Calculated properties

formula	space group	functional	remark	net magnetic moment per formula unit [μB]
Bi9AuNb4W4O36	Pm	r2SCAN	-	0.00
Rb2NaBiCl6	R-3	r²SCAN+rVV10	-	0.00
CoNi2OsRhPt4	I4mm	r2SCAN	the magnetic order is undecided	0.00
K2UI2Cl4	C2/m	r²SCAN+U	-	2.00
rock-salt CoO	Fm-3m	optB88-vdW	in its own antiferromagnetic order	0.00
Cu2MnSnS4	Aem2	r2SCAN	another spin order may be lower	4.79
ThCo3	R-3m	PBEsol	other calculations of this phase find no net moment	0.62
Sc5GeAs2	Pnma	r²SCAN+rVV10	the magnetic order is undecided	0.79
Ni2O(BO3)	Pnma	r²SCAN+U	-	0.00
spinel MnRh2O4	-	PBE0	-	0.00
Ir2S3	Pbcn	r²SCAN+rVV10	-	0.00
Co3Ti2O8	Imm2	r²SCAN+rVV10	-	0.00
Hg7In4	P4/mmm	r2SCAN	-	0.00
CoAl	Pmm2	PBEsol	another spin order may be lower	0.80
CaMn3Ir4O12	Im-3	PBE+U	another spin order may be lower	11.0
MoMnTe4	P-3m1	r²SCAN+rVV10	another spin order may be lower	3.29